First-principles data

formula; space group; functional; remark; result
chalcopyrite copper gallium sulfide; -; PET-MAD-S 1.6 (machine-learned potential); -; "volume of the conventional unit cell 298.2 Å³; number of atoms in the cell 16"
MgAuCuSn; F-43m; r2SCAN+rVV10; -; "volume of the conventional unit cell 279.9 Å³; number of atoms in the cell 16"
Mg2Hg4S2Te3Se; P1; PBEsol; -; "volume of the conventional unit cell 354.0 Å³; number of atoms in the cell 12"
Cs4Ag2PAs; Amm2; HSE06; -; volume of the conventional unit cell (16 atoms) 587.8 Å³
BaSrPd2Si2Ge4; Amm2; SevenNet-0 (machine-learned potential); -; "volume of the conventional unit cell 417.6 Å³; number of formula units Z 2"
Ga3AlSb4; Pm; r²SCAN; -; "volume of the conventional unit cell 231.9 Å³; number of formula units Z 1; volume per atom 28.99 Å³"
rock-salt GaN; Fm-3m; PET-OMat-S (machine-learned potential); -; "volume of the conventional unit cell 78.15 Å³; number of formula units Z 4; volume per atom 9.768 Å³"
GeVCSn; Pmm2; PBE; -; volume of the conventional unit cell (Z = 1) 76.31 Å³
Fe3Al2Si3; P-1; PBEsol; -; volume of the conventional unit cell (16 atoms) 191.0 Å³
BiSb3Te6; Cm; PBE+D3(BJ); -; "volume of the conventional unit cell 626.1 Å³; number of formula units Z 2"
D03 Mg3Pr; -; MACE-MPA-0 (machine-learned potential); not the ground state; "volume of the conventional unit cell 406.6 Å³; number of formula units Z 4"
YTaO4 (yttrium tantalate); P2_1; PBEsol; -; "volume of the conventional unit cell 140.7 Å³; number of formula units Z 2; volume per atom 11.73 Å³"
Ta4NbAu; Amm2; HSEsol; -; "volume of the conventional unit cell 207.7 Å³; number of formula units Z 2"
orthorhombic chromium vanadate; -; r2SCAN+U; -; "volume of the conventional unit cell 276.5 Å³; number of formula units Z 4; volume per atom 11.52 Å³"
NbW5; P-3m1; r²SCAN; -; volume of the conventional unit cell (6 atoms) 97.14 Å³
Mo2O3 (molybdenum(III) oxide); R-3c; PBEsol; -; "volume of the conventional unit cell (hexagonal axes) 309.1 Å³; number of formula units Z 6"
D022 TaPd3; -; SevenNet-l3i5 (machine-learned potential); -; volume of the conventional unit cell (Z = 2) 125.2 Å³
Cd4SSeTe2; Pmmm; r²SCAN; -; "volume of the conventional unit cell 200.4 Å³; number of formula units Z 1"
SrCrCoPdP3; Pbcm; r²SCAN; -; volume of the conventional unit cell (28 atoms) 477.4 Å³
CsBeAlP2; I-4m2; r²SCAN; -; volume of the conventional unit cell (10 atoms) 226.3 Å³
In3NbO4; Imm2; r²SCAN; -; "volume of the conventional unit cell 302.1 Å³; number of atoms in the cell 16; volume per atom 18.88 Å³"
WTaC2; P4/mmm; LDA; -; volume of the conventional unit cell (Z = 1) 41.91 Å³
TaNb2N3; R32; PET-OMAD-S (machine-learned potential); -; volume of the conventional unit cell (hexagonal axes, 18 atoms) 191.9 Å³
LaAuCu2; R3m; PBEsol; -; "volume of the conventional unit cell (hexagonal axes) 235.2 Å³; number of atoms in the cell 12"